Calculated properties

r2SCAN+U predicts that KMnF₄·H₂O (101) (C2/c) (outermost layer K, subsurface FH) has a perpendicular relaxation of the outermost potassium atoms away from the slab's central plane of -0.24 angstrom.
r²SCAN gives monoclinic cobalt monogermanide (510) (C2/m) (outermost layer Ge, subsurface Ge and 4 Co) a perpendicular relaxation of the outermost germanium atoms away from the slab's central plane of -0.09 angstrom.
r²SCAN predicts that anti-NiAs-type niobium nitride (0001) (outermost layer a half-occupied layer of Nb, subsurface N) has a perpendicular relaxation of the outermost niobium atoms away from the slab's central plane of -0.40 angstrom.
r²SCAN predicts that the (001) surface of Hf4ZrC4 (I4/m) (ending in Hf4ZrC4 over Hf4ZrC4) has a perpendicular relaxation of the outermost carbon atoms away from the slab's central plane of 0.01 angstrom, a perpendicular relaxation of the outermost hafnium atoms away from the slab's central plane of -0.09 angstrom and a perpendicular relaxation of the outermost zirconium atoms away from the slab's central plane of 0.03 angstrom.
r²SCAN gives wurtzite-stannite Cu₂MgSiS₄ (120) (outermost layer CuS, subsurface Mg, S and S) a perpendicular relaxation of the outermost copper atoms away from the slab's central plane of -0.50 angstrom and a perpendicular relaxation of the outermost sulfur atoms away from the slab's central plane of 0.03 angstrom.
r²SCAN predicts that the (0001) surface of Y9Al3O2 (P-3m1) (ending in Y3Al over O) has a perpendicular relaxation of the outermost yttrium atoms away from the slab's central plane of 0.06 angstrom and a perpendicular relaxation of the outermost aluminum atoms away from the slab's central plane of -0.19 angstrom.
r2SCAN+U predicts that FeB₄O₇ (10-1) (P2₁/m) (outermost layer O, subsurface B) has a perpendicular relaxation of the outermost oxygen atoms away from the slab's central plane of 0.07 angstrom.
r²SCAN predicts that Mg₂RuH₆ (331) (Fm-3m) (outermost layer 2 H (out of MgH₃), subsurface MgH (out of MgH₃) and Ru) has a perpendicular relaxation of the outermost hydrogen atoms away from the slab's central plane of -0.02 angstrom.
r²SCAN gives Nd₃CuSnS₇ (11-20) (P6₃) (outermost layer a half-occupied layer of Cu₂Sn₂S₂, subsurface 2 S) a perpendicular relaxation of the outermost copper atoms away from the slab's central plane of -0.77 angstrom, a perpendicular relaxation of the outermost tin atoms away from the slab's central plane of -0.78 angstrom and a perpendicular relaxation of the outermost sulfur atoms away from the slab's central plane of -0.11 angstrom.
r2SCAN+rVV10 predicts that RbYTe₂ (10-10) (P6₃/mmc) (outermost layer Rb (out of RbTe₂), subsurface 2 Te (out of RbTe₂) and 2 Y) has a perpendicular relaxation of the outermost rubidium atoms away from the slab's central plane of 0.04 angstrom.
r2SCAN+rVV10 predicts that KF·2H₂O (010) (Pmc2₁) (outermost layer FH₂, subsurface H) has a perpendicular relaxation of the outermost hydrogen atoms away from the slab's central plane of -0.45 angstrom and a perpendicular relaxation of the outermost fluorine atoms away from the slab's central plane of -1.34 angstrom.
r²SCAN gives a (111) slab of ZnNi(CN)₄ (zinc tetracyanonickelate) (P4₂/mcm) (outermost layer a half-occupied layer of Ni, subsurface ZnCN) a perpendicular relaxation of the outermost nickel atoms away from the slab's central plane of -0.64 angstrom.
r2SCAN+rVV10 predicts that As₂Te₃O₁₁ (010) (P-1) (outermost layer O (out of AsTeO), subsurface O, O, AsTe (out of AsTeO) and O) has a perpendicular relaxation of the outermost oxygen atoms away from the slab's central plane of -0.74 angstrom.
r²SCAN gives Na₂LiAlF₆ (001) (P2₁/c) (outermost layer a half-occupied layer of Na, subsurface F) a perpendicular relaxation of the outermost sodium atoms away from the slab's central plane of -0.28 angstrom.
r²SCAN predicts that NiPtIrO₆ (10-10) (P-31c) (outermost layer PtO₂ (out of PtIrO₄), subsurface IrO₂ (out of PtIrO₄) and Ni₂O₄) has a perpendicular relaxation of the outermost platinum atoms away from the slab's central plane of -0.41 angstrom.
r²SCAN predicts that L12 Pt₃Al (110) (outermost layer a half-occupied layer of PtAl, subsurface 2 Pt) has a perpendicular relaxation of the outermost aluminum atoms away from the slab's central plane of -0.34 angstrom and a perpendicular relaxation of the outermost platinum atoms away from the slab's central plane of -0.50 angstrom.
r²SCAN gives Ca₅Au₃ (101) (I4/mcm) (outermost layer a half-occupied layer of Ca, subsurface Ca and Au) a perpendicular relaxation of the outermost calcium atoms away from the slab's central plane of -0.04 angstrom.
r²SCAN gives BaVO₃Cl (101) (Pnma) (outermost layer Cl, subsurface Ba) a perpendicular relaxation of the outermost chlorine atoms away from the slab's central plane of -0.09 angstrom.
r²SCAN gives CrAu₄ (101) (I4/m) (outermost layer a half-occupied layer of Cr, subsurface Au) a perpendicular relaxation of the outermost chromium atoms away from the slab's central plane of -0.32 angstrom.
r²SCAN gives MgCuP (100) (Pnma) (outermost layer Mg, subsurface Cu) a perpendicular relaxation of the outermost magnesium atoms away from the slab's central plane of -0.32 angstrom.
r²SCAN predicts that Ca₃Ga₅ (100) (Cmcm) (outermost layer Ca₃Ga₅, subsurface Ca₃Ga₅) has a perpendicular relaxation of the outermost calcium atoms away from the slab's central plane of 0.08 angstrom.
r2SCAN+rVV10 predicts that a (11-1) slab of Tl₂Se₃ (thallium(III) selenide) (C2/c) (outermost layer Tl, subsurface Tl and Se) has a perpendicular relaxation of the outermost thallium atoms away from the slab's central plane of -0.13 angstrom.
r2SCAN+U gives NiMnO₂F₂ (100) (P2/c) (outermost layer a half-occupied layer of F, subsurface a half-occupied layer of Ni, a half-occupied layer of F and O) a perpendicular relaxation of the outermost fluorine atoms away from the slab's central plane of -0.11 angstrom.
r²SCAN gives Y₂Ag₃BiS₆ (20-1) (C2/m) (outermost layer a half-occupied layer of Ag, subsurface Ag and 3 S) a perpendicular relaxation of the outermost silver atoms away from the slab's central plane of -0.60 angstrom.